With SevenNet-l3i5 (machine-learned potential), we obtain for ordered Mg0.5Zn0.5Sc (Fm-3m) a unit-cell volume (16 atoms) of 333.7 Å³ and a volume per atom of 20.86 Å³.